Simulation summary

Within r²SCAN+rVV10, K$_2$NaTlAs$_2$ (Ibam) is found to have a VBM-referenced center of mass of the occupied As 4s partial DOS of -9.54 eV, a n(As 4p) per atom summed over filled states of 4.2 and a VBM-referenced center of mass of the occupied As 4p partial DOS of -1.27 eV.
Within r²SCAN, Pb4MnSb6S14 (P21/c) is found to have a VBM-referenced center of mass of the occupied Sb 5s partial DOS of -8.66 eV, a n(Sb 5p) per atom summed over filled states of 2.4, a n(S 3p) per atom summed over filled states of 4.7 and a VBM-referenced center of mass of the occupied S 3p partial DOS of -2.85 eV.
Within r²SCAN+rVV10, Rb$_3$NaCe$_2$S$_6$ (C2/m) is found to have a VBM-referenced center of mass of the occupied S 3p partial DOS of -0.90 eV.
BaYCuTeS$_2$ (Cmcm) was studied in r²SCAN+rVV10, where its VBM-referenced center of mass of the occupied Te 5s partial DOS equals -11.17 eV, its n(Te 5p) per atom summed over filled states equals 4.9, its VBM-referenced center of mass of the occupied Te 5p partial DOS equals -2.75 eV, its n(S 3p) per atom summed over filled states equals 5.0 and its VBM-referenced center of mass of the occupied S 3p partial DOS equals -3.19 eV.
Within r²SCAN+rVV10, K$_2$CrHf$_2$Se$_6$ (C2/m) is found to have a VBM-referenced center of mass of the occupied Se 4p partial DOS of -3.62 eV.
Ba3LuSb3 (C2/c) was studied in r²SCAN+rVV10, where its VBM-referenced center of mass of the occupied Sb 5s partial DOS equals -8.50 eV, its n(Sb 5p) per atom summed over filled states equals 4.6 and its VBM-referenced center of mass of the occupied Sb 5p partial DOS equals -1.66 eV.
Within r²SCAN+rVV10, KLaI$_4$ (P2/m) is found to have a VBM-referenced center of mass of the occupied I 5p partial DOS of -1.19 eV.
Within r²SCAN+rVV10, Tl2PdBr3Cl (Amm2) is found to have a VBM-referenced center of mass of the occupied Br 4p partial DOS of -2.55 eV, a n(Cl 3p) per atom summed over filled states of 5.4 and a VBM-referenced center of mass of the occupied Cl 3p partial DOS of -3.13 eV.